Computed values

Ag2CdSiS2Te2 [Fmm2]
functional: DFT (LDA)
unit-cell volume (Z = 4): 809.3 Å³

CuMgCrTe₃ [P3m1, No. 156]
functional: r2SCAN+rVV10
cell volume V: 1725 Å³
number of formula units Z: 12

Au2GeTe3 [Imm2]
functional: hybrid DFT (HSE06)
unit cell volume: 365.4 Å³
number of formula units Z: 2
volume per atom: 30.45 Å³

SbInSeTe₂ [R3m, No. 160]
functional: MACE-MPA-0+D3(BJ) (machine-learned potential)
cell volume (hexagonal axes, 15 atoms): 435.4 Å³